DFT results

## TlAgGeBr4 (space group P2_1/m)
r2SCAN+rVV10 results
calculated electronic band gap: 2.64 eV

## Nd6Si4S17 (space group P-1)
DFT-HSE06 results
remark: 4f levels left out
calculated electronic band gap: 3.43 eV

## ordered In0.25Ga0.75P (space group Pm)
DFT-HSE06 results
calculated electronic band gap: 1.83 eV

## In4SeS3 (space group Cm), -0.5% biaxial strain in the (100) plane
r2SCAN50 results
calculated electronic band gap: 3.81 eV

## NiPt(NH3)4(C2O4)2·4H2O (space group I222)
DFT-HSE06 results
calculated electronic band gap: 4.62 eV

## TlPb2InF8 (space group P2/m)
DFT-HSE06 results
calculated electronic band gap: 4.34 eV

## Ti4V2O13 (space group C2/c)
DFT-HSE06 results
calculated electronic band gap: 2.98 eV

## CsLaO2 (space group P6_3/mmc)
DFT-HSE06 results
calculated electronic band gap: 4.28 eV

## Sr2PtO4 (space group Imma)
DFT-r2SCAN results
calculated electronic band gap: 1.32 eV

## Cr2ZrS4 (space group C2/m)
LDA+SOC results
calculated electronic band gap: 0.00 eV

## MgHgS2 (space group P3m1)
DFT-HSE06 results
calculated electronic band gap: 1.63 eV

## CuAu2GeSe4 (space group I-4)
DFT-r2SCAN results
calculated electronic band gap: 0.00 eV